With r2SCAN+rVV10, we obtain for HfSc2Se4 (space group P21/m, #11) (wavelength: 633, thickness: 200) a reflectivity difference ΔR between polarisations at λ = 633 nm of 7 points.
Calculations on CoCaGeH (space group P4/nmm, #129) with phonons alone in r2SCAN, at 300 K yield an electron λ_mfp (300 K, r2SCAN) of 9.2 nm.
Calculations on CuGe4P3 (space group Pmm2) with r²SCAN yield a V/N of 20 Å³ per atom.
With GGA-PBEsol, we obtain for Heusler TiRu2Al (space group Fm-3m) (on the lattice of WRu2Al) a mean magnitude of the group velocity on the Fermi surface of 3.326 10⁵ m/s.